{"formula": "BaIr", "sg": "P63/mmc", "xc": "r²SCAN+rVV10", "m(Ba) [Bohr magnetons]": 0.04}
{"formula": "BaCoF4", "sg": "I4/mcm", "experiment": "BaCoF4 (Cmc21): ordered moment 3.4 μB (for Co, 4.7 K)", "xc": "r²SCAN+U", "m(Co) [Bohr magnetons]": 2.58, "m(F) [Bohr magnetons]": 0.04}
{"formula": "Gd2CBr2", "sg": "#164", "xc": "r²SCAN+rVV10", "m(Gd) [Bohr magnetons]": 6.95, "m(C) [Bohr magnetons]": -0.19}
{"formula": "C30H16CuN6O2", "sg": "#2", "xc": "r²SCAN+rVV10", "m(Cu) [Bohr magnetons]": 0.64, "m(O) [Bohr magnetons]": 0.08}
{"formula": "CrMn5", "sg": "#65", "xc": "r2SCAN", "m(Cr) [Bohr magnetons]": -3.15}
{"formula": "Na4NiPoO6", "sg": "#2", "xc": "r²SCAN+U", "m(Ni) [Bohr magnetons]": 1.70}
{"formula": "Cs3NaPu2I9", "sg": "C2/m", "xc": "r²SCAN+U", "m(Pu) [Bohr magnetons]": 5.29}
{"formula": "EuRhTeO6", "sg": "#163", "xc": "r2SCAN", "m(Eu) [Bohr magnetons]": 6.15, "m(Rh) [Bohr magnetons]": -0.13, "m(O) [Bohr magnetons]": -0.03}
{"formula": "LiTlNbCl6", "sg": "#163", "xc": "r²SCAN+rVV10", "m(Nb) [Bohr magnetons]": 0.65}
{"formula": "AgCu2TiS4", "sg": "#121", "xc": "r2SCAN", "m(Ag) [Bohr magnetons]": 0.06, "m(Cu) [Bohr magnetons]": 0.18, "m(S) [Bohr magnetons]": 0.07}
{"formula": "TiVMn2", "sg": "#123", "xc": "r2SCAN", "m(Ti) [Bohr magnetons]": -0.85, "m(V) [Bohr magnetons]": -1.81, "m(Mn) [Bohr magnetons]": 2.18}
{"formula": "Ce2Zr2O7", "sg": "Fd-3m", "xc": "r²SCAN+U", "m(Ce) [Bohr magnetons]": 0.93}
{"formula": "CoGa4", "sg": "Im-3m", "xc": "r2SCAN", "m(Co) [Bohr magnetons]": 0.93}
{"formula": "CeYC2Br2", "sg": "#8", "xc": "r²SCAN+rVV10", "m(Ce) [Bohr magnetons]": 0.80}
{"formula": "VFe4Ni3", "sg": "#71", "xc": "r2SCAN", "m(V) [Bohr magnetons]": -1.45}
{"formula": "K3YU2Te6", "sg": "#12", "xc": "r²SCAN+rVV10", "m(U) [Bohr magnetons]": 2.82}
{"formula": "NaSr2CrF8", "sg": "#14", "xc": "r²SCAN+U", "m(Cr) [Bohr magnetons]": 2.39}
{"formula": "K4AgMg3F12", "sg": "#229", "xc": "r2SCAN", "m(Ag) [Bohr magnetons]": 0.61}
{"formula": "Ge3MoF9", "sg": "#9", "xc": "r²SCAN+U", "m(Mo) [Bohr magnetons]": 1.69}
{"formula": "CaCo4As12", "sg": "Im-3", "xc": "r2SCAN", "m(Ca) [Bohr magnetons]": 0.04, "m(Co) [Bohr magnetons]": 0.48}
{"formula": "MoPt12Al3", "sg": "#123", "xc": "r2SCAN", "m(Mo) [Bohr magnetons]": 0.67}
{"formula": "Ti2Fe3Al", "sg": "P63/mmc", "xc": "r2SCAN", "m(Ti) [Bohr magnetons]": -0.99, "m(Fe) [Bohr magnetons]": 2.18, "m(Al) [Bohr magnetons]": -0.07}
{"formula": "Fe2RhPd5", "sg": "#55", "xc": "r2SCAN", "m(Fe) [Bohr magnetons]": 3.51, "m(Rh) [Bohr magnetons]": 1.00}
{"formula": "HfCoRh2", "sg": "#123", "xc": "r2SCAN", "m(Hf) [Bohr magnetons]": -0.10, "m(Co) [Bohr magnetons]": 2.09, "m(Rh) [Bohr magnetons]": 0.32}